DFT-r2SCAN predicts that P2YZr in R-3m has a lattice constant a of 3.851 Å, a c-axis lattice parameter of 19.09 Å, a ρ of 4.919 g/cm³ and an average nearest-neighbor distance ⟨d_NN⟩ of 2.707 Å.

DFT-r2SCAN gives Ba3O9Tm4 in R32 a root-mean-square displacement of Ba along one axis at 298 K of 0.142 Å, a root-mean-square displacement of Tm along one axis at 298 K of 0.067 Å and a root-mean-square displacement of O along one axis at 298 K of 0.116 Å.

r2SCAN shifted to the HSE06 gap predicts that InS6Y3 in Pnnm has a calculated absorption onset relative to the band gap of 0.60 eV, a direct absorption onset at α = 10 μm⁻¹ of 3.42 eV, an α at 589 nm (direct transitions only) of 0.16 per μm and an ideal solar conversion efficiency of a 0.5 micron thick PV cell without phonon-assisted absorption of 12.2 %.

DFT-r2SCAN predicts that Er2O7Ru2 in Fd-3m has a root-mean-square displacement of Er along one axis at 0 K of 0.032 Å, a root-mean-square displacement of Ru along one axis at 0 K of 0.029 Å and a root-mean-square displacement of O along one axis at 0 K of 0.053 Å.

r2SCAN+rVV10 gives B1 HoSb a reflectance dip wavelength of 450 nm and a R_min at the reflectivity dip of 38 %.

DFT-r2SCAN gives Ge2Rh2U in I4/mmm an absolute value of the spin moment μ_S at the U site (SOC included) of 2.30 μ_B.

MS0 predicts that Nb5WMn4 in P4/mmm has an electronic density of states near the Fermi level (within about 0.2 eV) of 0.467 states/eV per atom.

DFT-HSE06 gives BrSbSrZn in R-3m a calculated E_g^dir of 0.69 eV, a calculated band gap with SOC of 0.46 eV and a calculated direct band gap with SOC of 0.46 eV.

r2SCAN+U shifted to the HSE06 gap gives AcFeIrO6 in P312 a static refractive index n(0) of 2.59, an optical dielectric constant of 6.68, an index of refraction n for 589 nm light of 3.02, a double refraction at long wavelengths of 0.195, a birefringence Δn at 589 nm of 0.252 and a direct absorption onset at α = 1 μm⁻¹ of 1.54 eV.

DFT-HSE06 gives γ′-Ni3Al in Pm-3m (+0.8% biaxial strain in the (001) plane) a minimum optical phonon frequency ω_min at the Γ point (imaginary modes negative) of 210.9 cm^-1.

DFT-r2SCAN gives Sn2SrZn2 in C2/m (remark: metallic, and in good metals electrons carry most of the heat) a bulk modulus divided by modulus of rigidity of 1.52, a P-wave velocity V_P of 3.99 km/s, a transverse speed of sound of 2.36 km/s, a mean acoustic wave velocity of 2.62 km/s, a Debye temperature of 268 K and a κ_min of 0.57 W/mK.

DFT-r2SCAN predicts that the (001) surface of GeO8Zr3 in I-42m has an E_surf of 1.3 J m-2.

DFT-r2SCAN gives the (11-20) surface of F2HLi in R-3m (outermost layer F2HLi, subsurface F2HLi, from the bulk band edges) a valence band maximum below the vacuum level of 9.3 eV.

DFT-r2SCAN predicts that the Ti5Sn3–Si(001) interface has a γ_int of 0.03 J m-2.

MACE-MPA-0 (machine-learned potential) gives GaIrTiZn in F-43m a minimum optical phonon frequency ω_min at the Γ point (imaginary modes negative) of 104.2 cm^-1.

DFT-r2SCAN gives Ag4Mg5Sr2 in Immm a 4d-projected electron count per Ag site in the occupied bands of 9.9 and an Ag 4d-band center vs. E_F (occupied states) of -5.07 eV.

Boltzmann equation in r2SCAN+rVV10 gives BiCs2RbTe3 in P213 an off-diagonal fraction κ_OD/κ_L at room temperature (BTE, r2SCAN) of 43.00 %, a κ_L,max/κ_L,min at room temperature (r2SCAN, BTE) of 1.00, a smallest eigenvalue of the κ_L tensor at room temperature (r2SCAN-BTE) of 0.22 W/mK, a mean relative phonon linewidth at room temperature (BTE, r2SCAN) of 5.00 % and a direction-averaged lattice thermal conductivity κ_L at room temperature from dispersion-corrected r2SCAN of 0.22 W/mK.

r2SCAN+rVV10 predicts that the (11-20) surface of O6PtSr3Zn in R-3c has a valence band maximum below the vacuum level of 3.1 eV.

r2SCAN, for the best-conducting or the mean polarisation predicts that ordered PuGa1.5Al0.5 in P63/mmc (remark: above a zero of ε1 at 0.91 eV that is too damped to count) has a lowest plasmon energy for the electric field along the most conductive direction or averaged over directions of 14.32 eV.

DFT-r2SCAN predicts that HfZr2Rh in P4/mmm has a Zr NQCC (absolute value) of 4.78 MHz, a maximum zirconium nuclear quadrupole resonance (NQR) frequency of 1.43 MHz, a V_zz(Rh) of -3.11 ×10²¹ V/m² and a Rh-site field-gradient asymmetry parameter of 0.00.

DFT-HSE06 predicts that AuCu4Er in F-43m (+1.2% biaxial strain in the (001) plane) has a net spin moment of 0.6 μ_B/atom.

DFT-r2SCAN gives In2P4SnZn in I-42m (at 300 K) a third- to second-order force ratio F_3/F_2 in percent at classical thermal displacements of 17, a 100 × τ_4ph⁻¹/τ_total⁻¹ for heat-carrying modes of 20 and a percentage of κ_lat carried by phonon coherences of 0.00.

DFT-r2SCAN gives Be2S3Zn in Fdd2 a phonon mean-free-path at a normalised accumulated thermal conductivity of 0.5 at room temperature (Peierls–Boltzmann equation, r²SCAN) of 345.6 nm, an isotopically pure average lattice thermal conductivity at room temperature (r2SCAN, BTE) of 20.43 W/mK and a relative weight of four-phonon processes in the scattering of heat-conducting phonons at room temperature (r2SCAN Boltzmann transport) of 4.9 %.

DFT-r2SCAN predicts that NbO4Sb in I41/a has a calculated lowest direct bandgap of 2.410 eV. Measurements on NbO4Sb (Pna21) find a band gap of 3.1 eV (powder).